First-principles data

Compound & Space group & Case & Functional & Remark & Result \\
\hline
LaAs2 & P21/c & - & r2SCAN+rVV10 & - & specific heat at constant volume at 298 K 0.249 J g⁻¹ K⁻¹ \\
Sc4ZrRh & C2/m & - & r²SCAN & - & average volume per atom 21.7 Å3/atom \\
Pt5Ag6 & - & thin film exposing the (100) face, approximately 9 Å thick, {211} in cubic notation & HSE03 & - & DOS within ~0.2 eV of EF 0.412 states/eV per atom \\
filled skutterudite NdFe4P12 & - & - & r²SCAN & 4f levels left out & computed band gap 0.00 eV \\
C12H12Br2CdN2O2 & P-1 & - & r2SCAN and r2SCAN+rVV10 & - & wavenumber of the highest-lying longitudinal polar phonon 3199 cm⁻¹ \\
Co3IrGe3Sb6Te3 & R-3 & temperature: 300, bands: hse06, carriers: electrons, doping: 19 & perturbation theory (r2SCAN) & - & electronic relative permittivity εel provided to AMSET 23.3 \\
SnS monolayer/W (110) interface & - & - & r2SCAN+rVV10 & the sheet didn't stay whole & rigid work of separation 3.88 J/m^2; work function Φ of the contact 5.09 eV; vacuum level change (sheet-covered minus bare surface) -0.693 eV \\
LiZnSBr & P3m1 & - & PBEsol & - & softest optical mode frequency at q = 0 (negative if unstable) 49.54 cm⁻¹; ⟨ε∞⟩ 4.357; Tr(κL)/3 at 300 K 7.002 W m⁻¹ K⁻¹; lattice thermal conductivity perpendicular to the c axis at 300 K 8.341 W m⁻¹ K⁻¹; c-axis phonon thermal conductivity κph at T = 300 K 4.324 W m⁻¹ K⁻¹; orientation-averaged phonon thermal conductivity at 300 K for isotopically pure material 7.195 W m⁻¹ K⁻¹ \\